Calculated properties

[r2SCAN] Co4H [P-3m1]: calculated density = 8.84 g/cm^3, cohesive energy = 4.20 eV/atom, DOS(E_F) = 0.66 per eV per atom
[r2SCAN] Sc2VCo5B2 [P4/mbm]: calculated density = 6.80 g/cm^3
[r2SCAN+rVV10] GaP3N6 [C2/c]: calculated density = 3.87 g/cm^3, cohesive energy = 4.83 eV/atom
[r2SCAN] Zr8O3N4 [R-3m]: calculated density = 7.19 g/cm^3, energy above the lowest-energy combination of other phases = 103 meV/atom, cohesive energy = 7.00 eV/atom, DOS(E_F) = 0.37 per eV per atom
[r2SCAN+rVV10] HfLi2TeO6 [R3]: calculated density = 6.58 g/cm^3, energy above the lowest-energy combination of other phases = -11 meV/atom, cohesive energy = 5.33 eV/atom
[r2SCAN+rVV10] GaNbCo2 [Fm-3m]: calculated density = 9.04 g/cm^3, energy above the lowest-energy combination of other phases = -108 meV/atom, cohesive energy = 5.28 eV/atom, DOS(E_F) = 0.20 per eV per atom
[r2SCAN] Sr3SiO5 [P4/ncc]: calculated density = 4.71 g/cm^3, energy above the lowest-energy combination of other phases = 6 meV/atom, cohesive energy = 5.90 eV/atom
[r2SCAN] Fe0.7B0.18P0.07Ta0.05 metallic glass (remark: a learned potential made the glass): mass density (ρ) = 7.951 g/cm^3, mean coordination number = 12.075, average bond length = 2.499 Å, formation energy per atom (E_form) = -0.059 eV/atom
[r2SCAN] AuTh [Cmcm]: calculated density = 13.5 g/cm^3
[r2SCAN] Al2MgO4 [I-4]: calculated density = 2.80 g/cm^3, energy above the lowest-energy combination of other phases = 150 meV/atom, cohesive energy = 6.00 eV/atom [observed: Al2MgO4 (Fd-3m): cohesive energy 6.101 eV per atom; Al2MgO4 (spinel, Fd-3m): density 3.578 g/cm³ (298 K)]
[r2SCAN+rVV10] amorphous Ge17Te45Se38 (remark: a learned potential made the glass): mass density (ρ) = 4.963 g/cm^3, tensile modulus = 17.121 GPa, mean coordination number = 2.407, average bond length = 2.553 Å, formation energy per atom (E_form) = -0.037 eV/atom
[PBEsol] Cr2WTaC4 [C2/m]: calculated density = 11.22 g/cm^3, average distance from each atom to its closest neighbor = 2.048 Å, cell parameter a = 9.670 Å, lattice constant b = 3.039 Å, c = 5.290 Å, lattice parameter β (conventional cell) = 100.3 deg
[r2SCAN+D4] Bi6PoTe2 [P-3m1]: calculated density = 8.87 g/cm^3, energy above the lowest-energy combination of other phases = 16 meV/atom, DOS(E_F) = 0.046 per eV per atom
[r2SCAN+rVV10] a-Se0.46S0.31Ge0.23 (remark: a learned potential made the glass): mass density (ρ) = 3.51 g/cm^3
[r2SCAN] NbNa2F6 [P42/mnm]: calculated density = 3.27 g/cm^3, energy above the lowest-energy combination of other phases = 8 meV/atom, cohesive energy = 4.75 eV/atom
[PBEsol] RuAlTi [Pmmm], (1+1) SL: calculated density = 6.841 g/cm^3, average distance from each atom to its closest neighbor = 2.615 Å, cell parameter a = 3.131 Å, lattice constant b = 4.272 Å, c = 12.77 Å, mean bond length at the Al site for 12-fold coordination = 2.772 Å